Computed values

Crystal	Space group	Case	Theory	Remark	Calculated smallest direct gap [eV]
La6Nd2O10NF	P2/m, No. 10	spin polarization neglected	r²SCAN	4f levels left out	2.70